{"formula": "La11Rh4Ag9", "sg": "Cmmm", "xc": "DFT-r2SCAN", "energy above hull [meV/atom]": 28, "cohesive energy [eV/atom]": 4.23, "states at Fermi level [per eV per atom]": 0.89, "unenhanced Sommerfeld coefficient [mJ/(mol K²)]": 50.6, "density [g/cm³]": 7.86}
{"formula": "CrNiPt2", "sg": "Pmmm", "xc": "DFT-r2SCAN", "energy above hull [meV/atom]": 22, "cohesive energy [eV/atom]": 5.17, "states at Fermi level [per eV per atom]": 0.83, "unenhanced Sommerfeld coefficient [mJ/(mol K²)]": 7.84, "density [g/cm³]": 15.22, "formation energy with spin-orbit coupling [eV/atom]": -0.285}
{"formula": "YAg₅Ga₇", "sg": "Imm2", "xc": "DFT-r2SCAN", "energy above hull [meV/atom]": 70, "cohesive energy [eV/atom]": 3.07, "states at Fermi level [per eV per atom]": 0.26, "unenhanced Sommerfeld coefficient [mJ/(mol K²)]": 8.1, "density [g/cm³]": 7.95}
{"formula": "γ-TiAl", "xc": "DFT-PBEsol", "lowest optical phonon at the zone centre (negative if imaginary) [cm⁻¹]": 271.5, "mean linear thermal expansion coefficient at 300 K [10⁻⁶/K]": 9.203, "mean Grüneisen parameter at 300 K": 1.389, "heat capacity at constant pressure at 300 K [J/(mol K)]": 46.12, "entropy at 298.15 K [J/(mol K)]": 48.26, "observed": "TiAl (δ): standard entropy 52.3 J/(mol K) (298 K); TiAl (γ, P4/mmm): linear thermal expansion coefficient 11 10⁻⁶/K (polycrystal, 300 K)"}
{"formula": "ZrFe₂Al", "sg": "Immm", "xc": "PBEsol+DMFT", "electronic heat capacity coefficient γ [mJ/(mol K²)]": 25.024}
{"formula": "Tl₂ZrS₃", "sg": "P2₁/m", "xc": "r2SCAN+rVV10", "vibrational entropy (50 K) [J/(mol K)]": 52.8, "vibrational entropy (100 K) [J/(mol K)]": 108.6, "vibrational entropy (200 K) [J/(mol K)]": 190.2, "vibrational entropy (298 K) [J/(mol K)]": 245.4, "vibrational entropy (600 K) [J/(mol K)]": 346.2, "vibrational entropy (1000 K) [J/(mol K)]": 422.4}
{"formula": "CoNi3", "sg": "P-6m2", "case": "+1.5% biaxial strain in the (0001) plane", "xc": "PBEsol+DMFT", "electronic heat capacity coefficient γ [mJ/(mol K²)]": 77.56}
{"formula": "B2 RuSi", "xc": "PBEsol+DMFT", "electronic heat capacity coefficient γ [mJ/(mol K²)]": 0.518}
{"formula": "type-I clathrate Ba₄Si₂₃", "xc": "r2SCAN, quasi-harmonic to first order, at constant pressure, with the electrons' part, if any", "heat capacity at constant pressure at 300 K by r2SCAN [J/(mol K)]": 621}
{"formula": "Ba₅Bi₃F", "sg": "I4/mcm", "xc": "r2SCAN+rVV10", "isochoric heat capacity (50 K) [J/(mol K)]": 146.7, "isochoric heat capacity (100 K) [J/(mol K)]": 194.4, "isochoric heat capacity (200 K) [J/(mol K)]": 215.1, "isochoric heat capacity (298 K) [J/(mol K)]": 220.5, "isochoric heat capacity (600 K) [J/(mol K)]": 223.2, "isochoric heat capacity (1000 K) [J/(mol K)]": 224.1}
{"formula": "SrPdAuSi₂", "sg": "I4̄m2", "case": "[110] axis strained uniaxially by -2.4%", "xc": "PBEsol+DMFT", "electronic heat capacity coefficient γ [mJ/(mol K²)]": 4.865}
{"formula": "amorphous Zn₀.₅In₀.₃₁W₀.₁₉Ox", "xc": "r2SCAN+rVV10", "remark": "a learned potential made the glass", "vibrational entropy at 300 K [k_B per atom]": 2.78, "zero-point energy [meV/atom]": 63.1}
{"formula": "Pd₇CuP₂", "sg": "I4/mmm", "xc": "DFT-r2SCAN", "energy above hull [meV/atom]": 53, "cohesive energy [eV/atom]": 4.32, "states at Fermi level [per eV per atom]": 0.45, "unenhanced Sommerfeld coefficient [mJ/(mol K²)]": 10.6, "density [g/cm³]": 9.78}
{"formula": "Ca₂MgIr₄Ge₃", "sg": "P4̄m2", "xc": "DFT-r2SCAN", "energy above hull [meV/atom]": 0.0, "cohesive energy [eV/atom]": 5.28, "states at Fermi level [per eV per atom]": 0.34, "unenhanced Sommerfeld coefficient [mJ/(mol K²)]": 8.0, "density [g/cm³]": 10, "formation energy with spin-orbit coupling [eV/atom]": -0.652}
{"formula": "NiTe₂", "sg": "Pa3̄", "xc": "DFT-r2SCAN", "lowest optical phonon at the zone centre (negative if imaginary) [cm⁻¹]": 76.95, "heat capacity at constant pressure at 300 K [J/(mol K)]": 75.00, "entropy at 298.15 K [J/(mol K)]": 120.45, "observed": "NiTe2 (P-3m1): heat capacity 75.9 J/(mol K) (298.15 K), standard entropy 28.76 cal/(mol K) (298 K)"}
{"formula": "CrB-type SrSi", "xc": "DFT-r2SCAN", "energy above hull [meV/atom]": 0.0, "cohesive energy [eV/atom]": 3.78, "states at Fermi level [per eV per atom]": 0.28, "unenhanced Sommerfeld coefficient [mJ/(mol K²)]": 1.32, "density [g/cm³]": 3.47, "observed": "density 3.47 g/cm³ (CrB type (CaSi isotype), single crystal, X-ray density)"}
{"formula": "FrHgAmSe₃", "sg": "Cmcm", "xc": "r2SCAN+rVV10", "energy above hull [meV/atom]": 0.0, "states at Fermi level [per eV per atom]": 0.41, "unenhanced Sommerfeld coefficient [mJ/(mol K²)]": 5.82, "density [g/cm³]": 7.72, "formation energy with spin-orbit coupling [eV/atom]": -1.302}
{"formula": "RbPb₂Br₅", "sg": "I4/mcm", "xc": "r2SCAN+rVV10", "isochoric heat capacity (50 K) [J/(mol K)]": 131.2, "isochoric heat capacity (100 K) [J/(mol K)]": 176.8, "isochoric heat capacity (200 K) [J/(mol K)]": 193.6, "isochoric heat capacity (298 K) [J/(mol K)]": 196.8, "isochoric heat capacity (600 K) [J/(mol K)]": 199.2, "isochoric heat capacity (1000 K) [J/(mol K)]": 199.2}
{"formula": "Ca₅Ni₄", "sg": "C2/m", "xc": "DFT-r2SCAN", "energy above hull [meV/atom]": 76, "cohesive energy [eV/atom]": 3.26, "states at Fermi level [per eV per atom]": 0.48, "unenhanced Sommerfeld coefficient [mJ/(mol K²)]": 10.26, "density [g/cm³]": 3.50}
{"formula": "Chevrel phase CaMo₆S₈", "xc": "DFT-r2SCAN", "vibrational entropy (50 K) [J/(mol K)]": 44, "vibrational entropy (100 K) [J/(mol K)]": 123, "vibrational entropy (200 K) [J/(mol K)]": 286, "vibrational entropy (298 K) [J/(mol K)]": 411, "vibrational entropy (600 K) [J/(mol K)]": 657, "vibrational entropy (1000 K) [J/(mol K)]": 844}
{"formula": "LaAuGe", "sg": "P6₃/mmc", "xc": "DFT-r2SCAN", "energy above hull [meV/atom]": 0.0, "cohesive energy [eV/atom]": 4.72, "states at Fermi level [per eV per atom]": 0.26, "unenhanced Sommerfeld coefficient [mJ/(mol K²)]": 1.86, "density [g/cm³]": 9.41, "formation energy with spin-orbit coupling [eV/atom]": -0.995}
{"formula": "CrMo₃", "sg": "Fm3̄m", "case": "pressurized to 5 GPa", "xc": "PBEsol+DMFT", "electronic heat capacity coefficient γ [mJ/(mol K²)]": 7.928}
{"formula": "Cu₂InGe", "sg": "P2₁/m", "xc": "DFT-r2SCAN", "energy above hull [meV/atom]": 66, "cohesive energy [eV/atom]": 3.48, "states at Fermi level [per eV per atom]": 0.30, "unenhanced Sommerfeld coefficient [mJ/(mol K²)]": 2.84, "density [g/cm³]": 7.90}
{"formula": "TiRhPt₆BeSi", "sg": "I4mm", "xc": "r2SCAN, harmonic", "ratio of the lowest phonon gap's upper edge to its lower (1 if there is no gap) by r2SCAN": 1.43, "zero-point energy by r2SCAN [meV per atom]": 36.0, "vibrational entropy at 298 K by r2SCAN [J/(mol K)]": 319}
{"formula": "CeAsOSe₂", "sg": "P2₁/m", "xc": "DFT-r2SCAN", "energy above hull [meV/atom]": 15, "cohesive energy [eV/atom]": 4.70, "states at Fermi level [per eV per atom]": 0.67, "unenhanced Sommerfeld coefficient [mJ/(mol K²)]": 7.85, "density [g/cm³]": 5.80}
{"formula": "amorphous Si₀.₃₈Ba₀.₃₅B₀.₂₇Ox", "xc": "r2SCAN+rVV10", "remark": "a learned potential made the glass", "vibrational entropy at 300 K [k_B per atom]": 2.32, "zero-point energy [meV/atom]": 92.4}
{"formula": "Rb3Ag2RhCl9", "sg": "P-3m1", "xc": "r2SCAN+rVV10", "energy above hull [meV/atom]": 19, "cohesive energy [eV/atom]": 3.18, "states at Fermi level [per eV per atom]": 0.19, "unenhanced Sommerfeld coefficient [mJ/(mol K²)]": 6.6, "density [g/cm³]": 3.93}
{"formula": "Tm₅Ru₂", "sg": "C2/c", "xc": "DFT-r2SCAN", "energy above hull [meV/atom]": 0.0, "states at Fermi level [per eV per atom]": 0.68, "unenhanced Sommerfeld coefficient [mJ/(mol K²)]": 11.27, "density [g/cm³]": 10.24}
{"formula": "La2Co5Ni5", "sg": "Pmmm", "xc": "DFT-r2SCAN", "energy above hull [meV/atom]": 97, "cohesive energy [eV/atom]": 4.63, "states at Fermi level [per eV per atom]": 0.74, "unenhanced Sommerfeld coefficient [mJ/(mol K²)]": 20.9, "density [g/cm³]": 8.33}
{"formula": "TlCoPaS₃", "sg": "Cmcm", "xc": "DFT-r2SCAN", "energy above hull [meV/atom]": 1, "cohesive energy [eV/atom]": 4.87, "states at Fermi level [per eV per atom]": 0.24, "unenhanced Sommerfeld coefficient [mJ/(mol K²)]": 3.42, "density [g/cm³]": 6.98, "formation energy with spin-orbit coupling [eV/atom]": -1.170}
{"formula": "CoNiCu₃Al₅", "sg": "P4mm", "case": "(110) surface, 4.1 Å thick layer", "xc": "PBEsol+DMFT", "electronic heat capacity coefficient γ [mJ/(mol K²)]": 26.98}
{"formula": "LaRh2P", "sg": "Cmcm", "xc": "DFT-r2SCAN", "energy above hull [meV/atom]": 0.0, "cohesive energy [eV/atom]": 5.71, "states at Fermi level [per eV per atom]": 0.46, "unenhanced Sommerfeld coefficient [mJ/(mol K²)]": 4.32, "density [g/cm³]": 8.52}